| Crystal | Symmetry | Case | Theory | N(E) within ~0.4 eV of E$_{F}$ [states/eV per atom] |
|---|---|---|---|---|
| Ca$_{4}$MgCdPd$_{4}$ | C2/m | - | optB86b-vdW | 0.431 |
| ordered Sn$_{0.125}$Ge$_{0.875}$ | C2/m | neutral germanium interstitial (Ge$_{\mathrm{i}}$), calculated in a cell of 32 atoms | PBEsol | 0.184 |
| Nb2Mo4IrAl | Pm | neutral Nb vacancy (site 1 of 2), 32-atom cell | r2SCAN | 0.878 |
| Zr4Hf3TiGe4 | I-42m | on the lattice of Zr4TiNb3Ge4 | PBEsol | 0.671 |